First-principles data

At the r2SCAN+U level, 2H-SrNiO3 (10-12) (terminated by 2 O, with SrO beneath) shows a Δz of surface O (positive away from the slab center) of 0.33 Å.